Calculated properties

We ran DFT-PBEsol on SnS (P212121) and found that its cell volume (Z = 8) is 384.8 Å³ and its volume per atom is 24.05 Å³.
We ran SevenNet-l3i5 (machine-learned potential) on orthorhombic IrNiGeSi (Pmn21, #31) and found that its conventional cell volume is 113.3 Å³, its number of atoms in the cell is 8 and its volume per atom is 14.16 Å³.